Computed values

Q: What does GGA-PBEsol give for Bi₃H₄MnNS₆ in R3, No. 146 (remark: another spin order may be lower)?
A: The net moment per formula unit is 5.00 μB.

Task: estimate the r²SCAN result for BaC2O5 in P2/c.
Answer: net moment per formula unit 0.00 μB

Q: What does r²SCAN give for BeGe₂O₆Zn in C222, No. 21?
A: The net moment per formula unit is 0.00 μB.

Task: estimate the r²SCAN+SOC result for ZnRhF6 in R-3.
Answer: net moment per formula unit 0.94 μB

Task: estimate the r²SCAN+rVV10 result for SnC in R-3m.
Answer: net moment per formula unit 0.00 μB

Task: estimate the r²SCAN+U result for clinopyroxene cobalt metagermanate.
Answer: net moment per formula unit 0.00 μB

Task: estimate the rVV10 result for Cl₆CrInSn in P3, No. 143 (remark: another spin order may be lower).
Answer: net moment per formula unit 3.00 μB

Task: estimate the r²SCAN result for Sc2MnAg in P4/mmm.
Answer: net moment per formula unit 3.3 μB